DFT results

Within r²SCAN+rVV10, Cm2Cl3 [C2/m, monoclinic] is found to have an energy above the convex hull of 40 meV per atom, a cohesive energy (E_coh) of 4.51 eV per atom, a theoretical density of 7.37 g/cc, a M_tot of 0.00 μB per formula unit and a ΔE_f with SOC of -2.035 eV per atom. Ca6As2PBr3 [C2/m, monoclinic] was studied in r²SCAN+rVV10, where its effective mass of electrons at an angle of 3° to the crystallographic a axis equals 0.45 m₀, its m_e* along b equals 0.46 m₀ and its effective electron mass at 3° to the ab-plane normal equals 0.49 m₀. Within r2SCAN, Zn2SnGeN4 [I-4, tetragonal] is found to have a specific isochoric heat capacity c_v at T = 298 K of 0.386 J g⁻¹ K⁻¹. Within PET-MAD-S 1.6 (machine-learned potential), yttrium monosilicide [Cmcm, orthorhombic] (on the lattice of LuSi) is found to have a lowest optical-branch frequency at the BZ center (negative for an imaginary mode) of 160.7 cm⁻¹. BaPdSbO6 [P312, trigonal] was studied in r2SCAN, where its spontaneous magnetization equals 0.083 T and its spin polarization at the Fermi level equals -100 %. Holes in scandium carbodiimide [R-3c, rhombohedral] was studied in r²SCAN + SOC, where its S at carrier concentration 1e+18 cm⁻³ and T = 300 K equals 788 μV/K, its S at carrier concentration 1e+19 cm⁻³ and T = 300 K equals 590 μV/K, its S at carrier concentration 1e+20 cm⁻³ and T = 300 K equals 391 μV/K and its S at carrier concentration 1e+21 cm⁻³ and T = 300 K equals 196 μV/K. CuGa2AsS2 [I-4m2] (-1% uniaxial strain along [100]) was studied in HSE06, where its computed band gap equals 1.14 eV. Within r²SCAN+rVV10, CsHBrCl [Ima2, orthorhombic] is found to have a shear modulus μ of 4.6 GPa, a Young's modulus of elasticity of 12.5 GPa, a Poisson ratio of 0.35, a theoretical density of 3.30 g/cc, a bulk modulus (K) of 13.3 GPa and an A^U of 0.72.